First-principles data

We ran SevenNet-l3i5 (machine-learned potential) on SrPbZrSnO6 [Pm] and found that its unit cell volume (10 atoms) is 146.0 Å³. When Cs1 F6 K1 Mg2 [Fm-3m] is calculated with PET-MAD-S 1.6 (machine-learned potential), the unit cell volume is 550.4 Å³ and the number of formula units Z is 4. We ran DFT-r2SCAN on MgMnVTe3 [Amm2] and found that its unit cell volume (24 atoms) is 592.3 Å³. We ran DFT-PBEsol on B2 C2 Lu1 [Pbam] and found that its unit cell volume (Z = 4) is 194.6 Å³. We ran DFT-PBEsol on Cl6 Ge1 Na2 Sn1 [R3] and found that its unit cell volume (hexagonal axes, 30 atoms) is 829.4 Å³. When Al1 N3 Sc4 [P6_3/mmc] is calculated with DFT-r2SCAN, the unit cell volume (Z = 2) is 219.8 Å³. We ran DFT-r2SCAN on Nb1 Ni1 Ta1 [Fmmm] and found that its unit cell volume (24 atoms) is 372.5 Å³. When Al1 Ga3 P1 Sb3 [Pm] is calculated with PET-OMAD-S (machine-learned potential), the unit cell volume (8 atoms) is 210.8 Å³ and the volume per atom is 26.35 Å³. We ran GFN1-xTB (tight binding) on ordered AlSb0.25As0.75 [P3m1] and found that its unit cell volume (8 atoms) is 180.3 Å³. When Br1 Se1 V1 [P2_1/m] is calculated with r2SCAN+D3(BJ), the unit cell volume (Z = 2) is 137.7 Å³. We ran DFT-r2SCAN on Ca2 Ir3 Sn5 [Cmc2_1] and found that its unit cell volume (Z = 4) is 851.6 Å³. When VPt [P4/mmm] is calculated with DFT-r2SCAN, the unit cell volume is 28.40 Å³ and the number of formula units Z is 1. When C1 Si2 Sn1 [R3m] is calculated with DFT-r2SCAN, the unit cell volume (hexagonal axes, 12 atoms) is 216.4 Å³. When Be1 Br4 Zn1 [I222] is calculated with HSE06+D3, the unit cell volume (Z = 2) is 366.4 Å³ and the volume per atom is 30.53 Å³. When Co2 In9 K1 [P6/mmm] is calculated with DFT-PBE, the unit cell volume (Z = 1) is 292.2 Å³. When Ba3PtZrSe3S3 [Cc] is calculated with DFT-r2SCAN, the unit cell volume is 1239 Å³ and the number of formula units Z is 4.